Calculated properties

PBEsol gives Mg6BeB2 (P31m) a magnetic moment per formula unit of 0.00 μB.

PBE gives Ta2Co2Si (Immm) a magnetic moment per formula unit of 0.00 μB.

r2SCAN+rVV10 gives NaSnSbTe3 (P3m1) a magnetic moment per formula unit of 0.00 μB.

r2SCAN gives ScGa2AlO6 (R3) a magnetic moment per formula unit of 0.00 μB.

r2SCAN predicts that LaAg5Cd7 (Imm2) has a magnetic moment per formula unit of 0.00 μB.

r2SCAN gives YNi5Ge3 (Pnma) a magnetic moment per formula unit of 0.00 μB.

r2SCAN predicts that FeCuGa2 (Fm-3m) has a magnetic moment per formula unit of 0.00 μB.

PBEsol gives GdNi5 (P6/mmm) a magnetic moment per formula unit of 8.24 μB.

r2SCAN predicts that Hf6Se2S (P-3m1) has a magnetic moment per formula unit of 0.00 μB.

r2SCAN+U gives CsCoF4 (P4/mbm) a magnetic moment per formula unit of 0.00 μB.

LDA gives BaMnSO2 (P4/mmm) a magnetic moment per formula unit of 0.00 μB.

PBEsol gives Mn2FePd9 (P-3m1) (remark: another spin order may be lower) a magnetic moment per formula unit of 13.33 μB.

r2SCAN+rVV10 gives CuFe4S4 (Pmmn) a magnetic moment per formula unit of 0.00 μB.

PBE predicts that Ta3Fe3S8 (R-3m) (remark: another spin order may be lower) has a magnetic moment per formula unit of 7.96 μB.

HSE06+D3 gives Cs3LiMgGaAs3 (Aem2) a magnetic moment per formula unit of 0.00 μB.

r2SCANh gives Mg11Zn24SnO36 (Fmm2) a magnetic moment per formula unit of 0.00 μB.

r2SCAN+U predicts that Li2VF4 (Imma) has a magnetic moment per formula unit of 0.00 μB.

r2SCAN gives MoBeB (P-6m2) a magnetic moment per formula unit of 0.00 μB.

r2SCAN+U+rVV10 gives RbNaCoI4 (P21/m) a magnetic moment per formula unit of 0.00 μB.

r2SCAN predicts that ZrW3N4 (Pm-3m) has a magnetic moment per formula unit of 0.00 μB.

PBE+U predicts that NaMnTaO4 (P4122) has a magnetic moment per formula unit of 0.00 μB.

r2SCAN gives SrRh2Ge2 (I4/mmm) a magnetic moment per formula unit of 0.00 μB.

HSE12s gives C10H24Cu2N4O8 (P-1) (remark: not the ground state) a magnetic moment per formula unit of 2.00 μB.

HISS gives Pb2Mn2S3Te (Pm) (remark: not the ground state) a magnetic moment per formula unit of 10.0 μB.